First-principles data

MgAl (P4/mmm) | r2SCAN meta-GGA | nearest neighbours (Al–Al): 2.98 Å | nearest neighbours (Mg–Mg): 2.98 Å
TiNbMoAl (P4mm, no. 99) | HSE06 hybrid DFT | volume: 16.3 Å³ per atom
CeSi3N5 (P2_12_12_1, no. 19), at T = 600 K | r2SCAN meta-GGA | median free path (heat carriers): 47 nm | median speed (heat carriers): 3.4 km/s | median lifetime (heat carriers): 12 ps
Sr2Si2Se5 (P2_1/c, no. 14), point defect N_Se, on the 4e position, fractional coordinates 0.09, 0.08, 0.94 | r2SCAN+rVV10 with HSE06 band edges (remark: further charges may be stable) | zero phonon line (electron capture at charge 0): 2.31 eV | relaxation energy (electron capture at charge 0): 0.64 eV | mean phonon energy (electron capture at charge 0): 22 meV | lower bound on the Huang Rhys factor (electron capture at charge 0): 29.5 | classical barrier to nonradiative capture (electron capture at charge 0): 1.09 eV | emission peak if radiative (electron capture at charge 0): 1.67 eV
Li2C2N8·2H2O (P-1, no. 2) | r2SCAN+rVV10 | energy above hull: 181 meV/atom | cohesive energy: 4.48 eV/atom | density: 1.75 g/cm³
SiGe (Ge content 15.625%)/Ge heterojunction, strained to Si0.84375Ge0.15625 (001) | HSE06+SOC | electron barrier from the first layer into the second: 0.363 eV | hole barrier from the first layer into the second: -0.887 eV | computed first layer's gap: 1.061 eV | computed second layer's gap: 0.537 eV
Fm-3m Pt (100)/P2_1/c NdS2 (010), coincidence cell 3 | r2SCAN+rVV10 with HSE06 band edges (remark: this method failed a lab check: a barrier's change between two metals on one substrate; 4f levels left out) | electron barrier: 0.0754 eV | hole barrier: 0.941 eV
NbMo2Se4Te2 (P-6m2), -0.8% uniaxial strain along [11-20] | r2SCAN+D3(BJ) | volume: 22.9 Å³ per atom
SrTcPH (P4/nmm) | r2SCAN meta-GGA | states at the Fermi level: 0.42 per eV per atom
Mg8Pt2Ag (C2/m, no. 12) | r2SCAN meta-GGA | computed band gap: 0.00 eV
K5Ba4Ru2Nb8O30 (P4/m, no. 83), double counting: following, bands: r2scan, kelvin: 600 | r2SCAN+DMFT at 600 K, paramagnetic | paramagnet's gap by DMFT: 0.0 eV | paramagnet's largest lasting local moment along one axis by DMFT: 0.55 μB | largest instantaneous local moment along one axis by DMFT: 1.52 μB
K2TiSi3O9·H2O (P212121) | HSE06 hybrid DFT | computed least direct gap: 5.40 eV | computed band gap with spin-orbit coupling: 5.37 eV
Sr3Ga4 (Cmcm, no. 63) | r2SCAN meta-GGA | nearest neighbours (Ga–Ga): 2.72 Å | nearest neighbours (Sr–Ga): 3.27 Å
CsRb2ZnF6 (P2_1/c, no. 14) | r2SCAN meta-GGA | mean Bader charge (Cs): 0.94 e | mean Bader charge (Rb): 0.91 e | mean Bader charge (Zn): 1.70 e | mean Bader charge (F): -0.74 e
Tl2HgSnTe4 (I-42m, no. 121) | r2SCAN+rVV10 shifted to the HSE06 gap | refractive index at 589 nm (across c): 3.82 | refractive index at 589 nm (along c): 4.72
K2Tl3GaI6 (C2/m, no. 12) | r2SCAN+rVV10 | energy above hull: 50 meV/atom | cohesive energy: 2.67 eV/atom | density: 5.12 g/cm³ | formation energy with spin-orbit coupling: -0.903 eV/atom